Formula, Space group, Theory, Conventional cell volume (44 atoms) [Å³]
YAgZrF8, C2/c, HSE06, 569.4